Simulation summary

## monoclinic Ca<sub>2</sub>SiO<sub>4</sub> (dicalcium silicate) [P2<sub>1</sub>/m, no. 11]
r2SCAN meta-GGA results
computed VBM–CBM gap: 5.44 eV